Q: What does DFT-r2SCAN give for the (10-14) face of WNiP2 [P63/mmc] (spin-unpolarized)?
A: The work function is 5.00 eV.

Task: estimate the PBEsol+D3(BJ) result for chalcopyrite ZnSiAs2 [I-42d].
Answer: hole mass (harmonic mean over directions) 0.152 m_e

Task: estimate the DFT-PBEsol result for rock-salt PbSe [Fm-3m].
Answer: calculated smallest direct gap 0.173 eV
When PbSe (Fm-3m) is measured, the smallest direct gap is 0.29 eV (rocksalt, 300 K, direct).

Task: estimate the revPBE result for CrB-type NiB (at a pressure of 12 GPa).
Answer: density of states within about 0.2 eV of the Fermi level 0.271 states/eV per atom and mean Fermi velocity 4.917 10⁵ m/s